{"compound": "anatase TiO2", "space_group": "I4_1/amd", "measured": "bulk modulus = 183 GPa (anatase)", "method": "DFT-PBEsol", "K_0 [GPa]": 190}
{"compound": "YHg", "space_group": "Pm-3m", "system": "non-spin-polarized", "method": "DFT-r2SCAN", "K_0 [GPa]": 73}
{"compound": "Na2NiO2", "space_group": "Immm", "system": "non-spin-polarized", "method": "DFT-r2SCAN", "K_0 [GPa]": 83}
{"compound": "YAg2In", "space_group": "Fm-3m", "method": "PET-OMAD-S (machine-learned potential)", "K_0 [GPa]": 82}
{"compound": "TaNb", "space_group": "Pm-3m", "method": "DFT-PBEsol", "K_0 [GPa]": 196}
{"compound": "AuAg2Sn", "space_group": "P-6m2", "method": "DFT-r2SCAN", "K_0 [GPa]": 85}
{"compound": "rock-salt CsCl", "space_group": "Fm-3m", "measured": "CsCl (CsCl structure, Pm-3m): bulk modulus = 17.12 GPa (Murnaghan fit to 45 kbar, piston displacement compression)", "method": "DFT-PBEsol", "K_0 [GPa]": 15}
{"compound": "Ga2AsN", "space_group": "P-4m2", "method": "DFT-PBEsol", "K_0 [GPa]": 106}